First-principles data

Crystal & Symmetry & Method & Volume of the unit cell (Z = 4) [Å³] \\
\hline
HfGeO4 & I41/a & r²SCAN & 247.7 \\